Compound; Space group; Theory; Cell volume V (hexagonal axes, Z = 6) [Å³]; Volume per atom [Å³]
NOZr3; R-3, rhombohedral; DFT-r2SCAN; 432.7; 14.42